DFT results

1. Tl5Se2Cl in P4/ncc, tetragonal: r2SCAN+rVV10 E_above_hull 0.0 meV per atom, cohesive energy of the solid 2.94 eV atom⁻¹, ρ 8.61 g cm⁻³, formation energy with SOC -0.560 eV atom⁻¹ [experiment: Tl5Se2Cl (phase not stated): formation enthalpy -421.6 kJ/mol (298 K, EMF)]
2. vanadium sulfide VS2 in R-3m, rhombohedral, with the lattice vectors of NbS2: r²SCAN density of states within about 0.2 eV of the Fermi energy 0.342 states/eV per atom, ⟨vF⟩ 1.220 10⁵ m/s, spin polarization P close to the Fermi level 97.52 %, largest single-site spin moment (m_max) 1.230 μ_B
3. MnPd9Pt2 in P4/mmm: r²SCAN worst-axis ρ0λ 13.0 ×10⁻¹⁶ Ω m², degree of spin polarization of the current 37 %
4. 1T-CrS2: r2SCAN+rVV10 volume-normalized absorption cross section of a small nanosphere in water (400–700 nm) 13 μm²/μm³, volume-normalized absorption cross section of a small nanosphere in water (700–1350 nm) 13 μm²/μm³
5. C12H10Cl2N2 in P-1: r2SCAN+rVV10 second-order elastic constant C45 -2.2 GPa, second-order elastic constant C46 0.6 GPa, second-order elastic constant C56 0.6 GPa
6. samarium nickel aluminum sulfide Sm3NiAlS7 in P63, hexagonal: r²SCAN formation enthalpy -1.9 eV atom⁻¹
7. strontium calcium palladium silicide SrCaPdSi3 in Fmmm, orthorhombic: r²SCAN absorptive part of the interband relative permittivity at 3 eV 10, absorptive part of the interband relative permittivity at 5 eV 6.1
8. film of Sn(100) on Ti-terminated Ti2AlC(0001): r2SCAN+rVV10 (remark: this method failed its lab check) interfacial cleavage energy 3.35 J/m², metal–substrate work of adhesion Wa (not exceeding 2σ_metal) 1.19 J/m², angle of contact 0 degrees
9. C45H27EuO6 in P1, triclinic: r2SCAN+rVV10 unscreened plasma frequency 0.25 eV, rms band velocity at the Fermi level 0.40 ×10⁵ m/s, product of electrical resistivity ρ and carrier mean free path λ 444 ×10⁻¹⁶ Ω m², smallest principal plasma frequency 0.02 eV, ħω_p (max) 0.43 eV, electrical resistivity times electron mean free path (ρ·λ) for transport along the best axis 150 ×10⁻¹⁶ Ω m²
10. hexagonal ZnS: r²SCAN mass-specific heat capacity at 300 K 0.465 J/g·K
11. NH2TeF5 in P21, monoclinic: HSE06 computed Eg 4.6 eV
12. Ag2InGaPo4 in I-4, tetragonal: HSE06+D3 formation enthalpy -0.1 eV atom⁻¹